DFT results

Crystal	Space group	Theory	Unit cell volume (hexagonal axes) [Å³]	Number of atoms in the cell
CuGePSe	R3m	r²SCAN	244.1	12